Simulation summary

Na2HgTe2 in I4/mmm by PET-OMAD-S (machine-learned potential) → cell volume 358.2 Å³, number of atoms in the cell 10
Al₅N₂As₃ in #160 by HSEsol → cell volume (hexagonal axes, Z = 3) 511.8 Å³
Ba-Ag-Al compound BaAg₈Al₄ in #139 by DFT-r2SCAN → cell volume 488.8 Å³, number of formula units Z 2
zinc tin telluride (ZnSnTe₂) in #166 by DFT-PBEsol → cell volume (hexagonal axes, 24 atoms) 637.5 Å³
TaMoB4 in P6/mmm by DFT-r2SCAN → cell volume (6 atoms) 53.52 Å³, volume per atom 8.920 Å³
Ag5In in R32 by DFT-PBEsol → cell volume (hexagonal axes) 312.0 Å³, number of formula units Z 3
magnesium beryllium chloride (Mg₂BeCl₆) in #162 by r²SCAN+rVV10 → cell volume 185.5 Å³, number of formula units Z 1
Pb₃SiO₆ in #148 by AM05 → cell volume (hexagonal axes, 30 atoms) 386.1 Å³
SnGeC₁₄ in #111 by PET-OMat-S (machine-learned potential) → cell volume 122.3 Å³, number of formula units Z 1
Sn₃GeO₈ in #10 by rigid-ion Morse (force field) → cell volume 135.5 Å³, number of atoms in the cell 12, volume per atom 11.30 Å³
TiSi₃O₈ in #156 by rigid-ion Morse (force field) → cell volume (12 atoms) 221.8 Å³
nickel palladium fluoride (NiPd₂F₆) in #58 by r²SCAN+U → cell volume (18 atoms) 235.1 Å³
Ca-Mg-Y-Zn compound CaMgYZn in #99 by PET-OMAD-S (machine-learned potential) → cell volume (Z = 1) 101.2 Å³
Ru-Rh compound RuRh in #187 by DFT-r2SCAN → cell volume 27.20 Å³, number of formula units Z 1
Mn-Fe-Pd compound MnFe₂Pd in #187 by MACE-MPA-0 (machine-learned potential) → cell volume 49.97 Å³, number of atoms in the cell 4, volume per atom 12.49 Å³
Ca5Ga4Ge in P4/mmm by DFT-HSE06 → cell volume 247.2 Å³, number of formula units Z 1